First-principles data

Compound	Space group	Method	Remark	Result
IrLaBa	No. 156	HSE	-	lowest optical phonon at the zone centre (negative if imaginary) 67.99 cm⁻¹
MoTiBa3O8	No. 160	r²SCAN	signs depend on the cell's orientation	second-harmonic coefficient (d31) -1.92 pm/V; second-harmonic coefficient (d33) 0.70 pm/V; second-harmonic coefficient (d22) 0.00 pm/V